DFT results

1. Mo3O6F2 in P2/m: r2SCAN conventional cell volume 150.3 Å³, number of atoms in the cell 11
2. triclinic La8PdTa6TeO32 in P1: r2SCANh unit cell volume 651.4 Å³, number of formula units Z 1
3. trigonal Fe3Co3Pt4 in P3m1: PBEsol cell volume 129.1 Å³, number of atoms in the cell 10, volume per atom 12.91 Å³
4. triclinic SrAs2Se4 in P1: PBEsol unit cell volume 195.5 Å³, number of atoms in the cell 7, volume per atom 27.93 Å³
5. orthorhombic Ba2GdInSe5 in Cmc2_1: HSE06+D3 unit cell volume (36 atoms) 1027 Å³
6. PN2Cl5 in P1: SCAN+rVV10 unit cell volume 203.1 Å³, number of formula units Z 1
7. cubic LiCrGe in F-43m: PBE unit cell volume 206.5 Å³, number of formula units Z 4
8. tetragonal VW4Ge2Si in I4/mcm: PBEsol unit cell volume 455.7 Å³, number of atoms in the cell 32, volume per atom 14.24 Å³
9. orthorhombic NaV2F6 in Pmn2_1: r2SCAN unit cell volume (18 atoms) 227.3 Å³, volume per atom 12.63 Å³
10. KCaBN2 in I-4m2: HSE06 unit-cell volume 207.4 Å³, number of formula units Z 2
11. cubic SrCaScCuO6 in F-43m: r2SCAN conventional cell volume (40 atoms) 470.3 Å³, volume per atom 11.76 Å³
12. perovskite gadolinium scandium oxide: BLYP cell volume (20 atoms) 262.4 Å³, volume per atom 13.12 Å³